Computed values

When PdPt2Zn3 [P4/mmm] is calculated with DFT (r2SCAN), the conventional cell volume (6 atoms) is 84.36 Å³ and the volume per atom is 14.06 Å³.
We ran r2SCAN+rVV10 on Na2PbBr4 [Cmmm] and found that its unit cell volume (Z = 2) is 424.2 Å³.
We ran SevenNet-l3i5 (machine-learned potential) on 2H-SiC and found that its cell volume V (Z = 2) is 42.00 Å³ and its volume per atom is 10.50 Å³.
We ran vdW-DF3-opt1 on Hf4Mn2Ir4NiPtAl4 [I-42m] and found that its volume of the conventional unit cell (Z = 2) is 475.8 Å³.
We ran GFN1-xTB (tight binding) on In6PAs5 [P3m1] and found that its unit cell volume is 334.1 Å³ and its number of formula units Z is 1.
We ran r2SCAN+rVV10 on KCdNpCl6 [P-31c] and found that its unit cell volume (Z = 2) is 549.2 Å³.
When Bi2NiS4 [C2/m] is calculated with r2SCAN+rVV10, the conventional cell volume (28 atoms) is 620.5 Å³.
We ran DFT (PBE) on GaSb [Immm] and found that its cell volume is 97.22 Å³, its number of formula units Z is 2 and its volume per atom is 24.31 Å³.